BaPdAgSn2 (space group P4/nmm) by DFT-r2SCAN -> absolute value of the nuclear quadrupole coupling constant of palladium 16.1 MHz, highest ν_NQR(Pd) 4.83 MHz, EFG Vzz (Ag) 0.27 ×10²¹ V/m², Ag-site field-gradient asymmetry parameter 0.00